First-principles data

| compound | symmetry | functional | remark | result |
|---|---|---|---|---|
| LiAlS2 | #160 | LDA | - | volume of the unit cell (hexagonal axes, Z = 3) 199.8 Å³; volume per atom 16.65 Å³ |
| Y3NiB7 | #63 | r2SCAN | - | volume of the unit cell 506.0 Å³; number of atoms in the cell 44 |
| 1T-NbTe2 | #164 | r2SCAN+D3(BJ) | - | volume of the unit cell 80.80 Å³; number of formula units Z 1 |
| RuFe2Pt | #123 | PBE | not the ground state | volume of the unit cell (Z = 1) 54.83 Å³ |
| KNa4LiAlAs3 | #2 | r2SCAN | - | volume of the unit cell 470.4 Å³; number of formula units Z 2 |
| CsH | Pm-3m | SevenNet-0 (machine-learned potential) | - | volume of the unit cell 56.93 Å³; number of formula units Z 1 |
| HfZr2N3 | P-3m1 | PET-OMat-S (machine-learned potential) | - | volume of the unit cell (12 atoms) 144.1 Å³ |
| Si3GePb2 | F222 | r2SCAN | - | volume of the unit cell 526.9 Å³; number of atoms in the cell 24; volume per atom 21.95 Å³ |
| ScRu2Si2 | I4/mmm | PBEsol | doubtful: it relaxed to a cell whose proportions differ from the given one's by over 8% | volume of the unit cell (Z = 2) 154.7 Å³ |
| Fe9Pb2Ge7 | #191 | r2SCAN | - | volume of the unit cell 282.6 Å³; number of formula units Z 1 |
| CaMg2BN3 | #123 | PBE | - | volume of the unit cell (Z = 1) 87.71 Å³; volume per atom 12.53 Å³ |
| K3GaO3 | #12 | MACE-MPA-0+D3(BJ) (machine-learned potential) | - | volume of the unit cell 498.2 Å³; number of formula units Z 4 |